SrIF (P4/nmm) was studied in rev-vdW-DF2, where its single-layer E<sub>vac</sub> − E<sub>VBM</sub> (E<sub>vac</sub> − E<sub>F</sub> for a metal) equals 6.88 eV, its isolated-layer net areal moment density m/A equals 0 μB per nm², its computed smallest direct bandgap minus fundamental bandgap of an isolated layer equals 0.05 eV and its computed ΔE<sub>g</sub> (free-standing 1L − bulk) equals 0.17 eV.

Within r2SCAN+rVV10, 1T'-TaTe<sub>2</sub> is found to have a single-layer E<sub>vac</sub> − E<sub>VBM</sub> (E<sub>vac</sub> − E<sub>F</sub> for a metal) of 4.91 eV, a vacuum level difference across the freestanding monolayer of 0.00 eV, a computed ΔE<sub>g</sub> (free-standing 1L − bulk) of 0.00 eV, an isolated-layer net areal moment density m/A of 0 μB per nm² and an exfoliation energy per unit area of 26.9 meV/Å².